Simulation summary

The point defect Ga_Ti in rutile titania was studied in HSE06 (remark: sensitive to the host's soft mode), where its net spin moment (charge +1) equals 2 μB, its net spin moment (charge 0) equals 1 μB and its net spin moment (charge -1) equals 0 μB.
Within HSE06, Li on Ga's site in β-Ga2O3 (C2/m) is found to have a net spin moment (charge 0) of 2 μB, a net spin moment (charge -1) of 1 μB and a net spin moment (charge -2) of 0 μB.
The N_O-V_O complex in monoclinic hafnia was studied in HSE06 (remark: N_O–v_O(+6) may not be converged), where its net spin moment (charge +6) equals 1 μB.
Within HSE06, the Y_Ge-V_O complex in hexagonal germania (remark: the host may rearrange around Y_Ge–v_O(-1)) is found to have a net spin moment (charge -1) of 0 μB.
Within HSE06, the V_Si-Li_i complex in silicon (remark: another spin is within 0.1 eV) is found to have a net spin moment (charge +1) of 2 μB.
B on N's site next to Mg on B's site in h-BN (P63/mmc) was studied in HSE06 (remark: B_N–Mg_B(-3) has rearranged away from the named sites; B_N–Mg_B(-3) may not be converged), where its net spin moment (charge -3) equals 0 μB.
The Ti_Zr-Y_Zr complex in baddeleyite (zirconium dioxide) was studied in HSE06 (remark: the host may rearrange around Ti_Zr–Y_Zr(+1)), where its net spin moment (charge +1) equals 2 μB.
Within HSE06, the Se_P-V_In complex in indium(III) phosphide (remark: Se_P–v_In(+1) can rearrange into a lower defect; Se_P–v_In can rearrange into a lower defect; another spin is within 0.1 eV) is found to have a net spin moment (charge +1) of 1 μB.
Within HSE06, the Cd_Ga-O_P complex in gallium(III) phosphide is found to have a net spin moment (charge 0) of 0 μB and a net spin moment (charge -2) of 0 μB.
Within HSE06, the Y_Al-N_i complex in aluminum nitride is found to have a net spin moment (charge +3) of 0 μB, a net spin moment (charge +2) of 1 μB, a net spin moment (charge +1) of 2 μB, a net spin moment (charge 0) of 1 μB, a net spin moment (charge -1) of 0 μB and a net spin moment (charge -3) of 0 μB.
Within HSE06, the C_Si-C_Si complex in quartz (silicon dioxide) (#154) (remark: C_Si–C_Si(0) may not be converged) is found to have a net spin moment (charge 0) of 0 μB.
The Al_Zn-Cl_Te complex in zinc telluride was studied in HSE06 (remark: the host may rearrange around Al_Zn–Cl_Te(0); Al_Zn–Cl_Te can rearrange into a lower defect), where its net spin moment (charge 0) equals 0 μB.
Within HSE06, the F_N-Ge_Ga complex in gallium(III) nitride is found to have a net spin moment (charge +3) of 0 μB and a net spin moment (charge +1) of 0 μB.
Within HSE06, the Hf_In-W_In complex in IGZO (#10) (modeled as an ordered alloy) (remark: Hf_In–W_In(+4) may not be converged) is found to have a net spin moment (charge +4) of 0 μB.
The B_Si-C_Si complex in beta-silicon nitride (#176) was studied in HSE06 (remark: some electrons of B_Si–C_Si(-4) may be the host's own; B_Si–C_Si(-4) may not be converged), where its net spin moment (charge -4) equals 1 μB.
The O_F-F_i complex in fluorite calcium fluoride was studied in HSE06 (remark: O_F–F_i(-2) is lower with its parts further apart), where its net spin moment (charge -2) equals 0 μB.
Zn on Sn's site next to Zn on Sn's site in rutile SnO2 (P42/mnm) was studied in HSE06 (remark: Zn_Sn–Zn_Sn(-4) may not be converged), where its net spin moment (charge -4) equals 0 μB.
Within HSE06, the V_Cu-H_i complex in copper(I) oxide (#224) is found to have a net spin moment (charge 0) of 0 μB.
Within HSE06, C on S's site next to Ta on Mo's site in 2H-MoS2 (P63/mmc) is found to have a net spin moment (charge -1) of 0 μB and a net spin moment (charge -2) of 1 μB.
Within HSE06, the B_Ge-V_Si complex in zinc-blende Si0.5Ge0.5 (#216) (modeled as an ordered alloy) is found to have a net spin moment (charge +1) of 0 μB, a net spin moment (charge 0) of 1 μB and a net spin moment (charge -2) of 1 μB.
The Ge_Si-O_i complex in 4H-silicon carbide (#186) was studied in HSE06, where its net spin moment (charge +1) equals 1 μB, its net spin moment (charge 0) equals 0 μB and its net spin moment (charge -2) equals 0 μB.
The Al_Zr-V_O complex in ordered Hf0.5Zr0.5O2 (#7) (modeled as an ordered alloy) was studied in HSE06, where its net spin moment (charge +2) equals 1 μB, its net spin moment (charge +1) equals 0 μB, its net spin moment (charge 0) equals 1 μB, its net spin moment (charge -1) equals 0 μB and its net spin moment (charge -3) equals 0 μB.
The Be_Ga-C_As complex in gallium(III) arsenide was studied in HSE06, where its net spin moment (charge -2) equals 0 μB.
Within HSE06, the Si_Al-V_Al complex in alpha-aluminum oxide (remark: Si_Al–v_Al can rearrange into a lower defect) is found to have a net spin moment (charge 0) of 2 μB, a net spin moment (charge -1) of 1 μB and a net spin moment (charge -2) of 0 μB.